Simulation summary

With DFT (r2SCAN), we obtain for titanium digermanide in P6222, no. 180 a volume of the unit cell of 142.1 Å³ and a number of formula units Z of 3.

Calculations on Ru4Nb4C3N in I4mm, no. 107 with DFT (r2SCAN) yield a volume of the unit cell (24 atoms) of 292.4 Å³.

Calculations on tantalum hafnium molybdenum carbide (TaHfMoC3) in P3m1, no. 156 with DFT (r2SCAN) yield a volume of the unit cell (Z = 1) of 67.50 Å³ and a volume per atom of 11.25 Å³.

With rev-vdW-DF2, we obtain for nitrogen in P21, no. 4 a volume of the unit cell (4 atoms) of 82.33 Å³ and a volume per atom of 20.58 Å³.

With rMS-RPBEl, we obtain for zirconium aluminum germanide (ZrAlGe) in Cmcm, no. 63 a volume of the unit cell (12 atoms) of 219.2 Å³ and a volume per atom of 18.27 Å³.

With r²SCAN+U, we obtain for praseodymium yttrium molybdenum oxide (PrY15Mo16O48) in Cm, no. 8 a volume of the unit cell of 1989 Å³ and a number of formula units Z of 2.

Calculations on In2YKI2Cl4 in P1, no. 1 with hybrid DFT (HSE06) yield a volume of the unit cell of 388.9 Å³, a number of formula units Z of 1 and a volume per atom of 38.89 Å³.

With EAM (force field), we obtain for TiPdAl intermetallic in P63/mmc, no. 194 a volume of the unit cell (Z = 2) of 102.0 Å³.

Calculations on PdCs2F3Cl in Amm2, no. 38 with DFT (PBEsol) yield a volume of the unit cell of 358.7 Å³ and a number of atoms in the cell of 14.

With DFT (PBEsol), we obtain for Sr2RuNbO6 in C2/m a volume of the unit cell of 247.2 Å³, a number of formula units Z of 2 and a volume per atom of 12.36 Å³.

With MACE-MPA-0 (machine-learned potential), we obtain for tetragonal bilayer strontium ruthenate a volume of the unit cell of 324.1 Å³, a number of atoms in the cell of 24 and a volume per atom of 13.50 Å³.

With r²SCAN+rVV10, we obtain for Pd5TlAs in P4/mmm a volume of the unit cell (7 atoms) of 114.0 Å³.

With PET-OMat-S (machine-learned potential), we obtain for Mg8Pt2Bi3 intermetallic in Cmmm, no. 65 a volume of the unit cell of 634.1 Å³ and a number of formula units Z of 2.

Calculations on Au7GaAl2 intermetallic in C2/c, no. 15 with DFT (r2SCAN) yield a volume of the unit cell (40 atoms) of 698.0 Å³.

With DFT (r2SCAN), we obtain for Na3PS4 in I-43m a volume of the unit cell of 338.9 Å³ and a number of formula units Z of 2.

With DFT (r2SCAN), we obtain for Au2SrBa4S2O6 in C2/m, no. 12 a volume of the unit cell of 618.9 Å³ and a number of formula units Z of 2.

Calculations on yttrium bismuth oxide (YBiO3) in R-3, no. 148 with PET-OMat-S (machine-learned potential) yield a volume of the unit cell (hexagonal axes) of 475.1 Å³ and a number of atoms in the cell of 30.

Calculations on hafnium titanium silicide (HfTi3Si8) in Amm2, no. 38 with PET-OMAD-S (machine-learned potential) yield a volume of the unit cell of 346.4 Å³ and a number of formula units Z of 2.

With r²SCAN+rVV10, we obtain for iron palladium antimonide (FePdSb4) in P21/c, no. 14 a volume of the unit cell of 268.9 Å³ and a number of formula units Z of 2.

Calculations on barium yttrium copper oxide (Ba4Y2Cu5O14) in Cm, no. 8 with DFT (r2SCAN) yield a volume of the unit cell of 692.0 Å³, a number of formula units Z of 2 and a volume per atom of 13.84 Å³.

Calculations on ZrTi4N5 in I4/m with DFT (r2SCAN) yield a volume of the unit cell of 201.3 Å³ and a number of formula units Z of 2.

With hybrid DFT (HSE06), we obtain for antiperovskite InSc3N a volume of the unit cell of 88.06 Å³ and a number of atoms in the cell of 5.

Calculations on AuIn8Bi2 intermetallic in C2/m, no. 12 with DFT (r2SCAN) yield a volume of the unit cell (22 atoms) of 631.6 Å³ and a volume per atom of 28.71 Å³.

Calculations on gadolinium silver germanide (GdAgGe) in P-62m, no. 189 with DFT (r2SCAN) yield a volume of the unit cell (Z = 3) of 189.9 Å³.